triclinic BaHfSe3 (P-1) | DFT-PBEsol | incompressibility: 36 GPa
monoclinic NiRu3As6P2 (P2/m) | DFT (r2SCAN) (remark: metallic, and in good metals electrons carry most of the heat) | K/μ: 1.50 | longitudinal speed of sound: 6.28 km/s | transverse sound velocity: 3.73 km/s | mean sound speed: 4.13 km/s | Debye temperature TD: 487 K | glass limit of κ_lat: 1.2 W/m·K
Ti4MnRh (P4/mmm) | DFT (r2SCAN) | formation enthalpy: -0.33 eV/atom
orthorhombic Ba2ZnSe3 (Pnma) | hybrid DFT (HSE06) | calculated band-gap energy: 2.62 eV
tetragonal MgZn3Te4 (I-42m) | DFT (r2SCAN) | crystal density: 5.08 g cm⁻³ | energy relative to competing phases: 13 meV/atom | cohesive energy Ec: 2.58 eV/atom
monoclinic Cd2Ge2AsP3 (C2) | DFT (r2SCAN) | mean atomic volume: 23.1 Å^3/atom
trigonal HfAs2O6F2 (P-3m1), lattice fixed to that of HfP2O6F2 | rVV10 | lowest Γ-point phonon frequency excluding acoustic modes (imaginary reported as negative): -112.3 cm^-1
hexagonal Hf4AlC2Sb (P-6m2) | DFT (r2SCAN) | Bader volume averaged over Hf sites: 13.9 Å3 | Bader volume averaged over Al sites: 24.6 Å3 | Bader volume averaged over C sites: 14.2 Å3 | Bader volume averaged over Sb sites: 26.8 Å3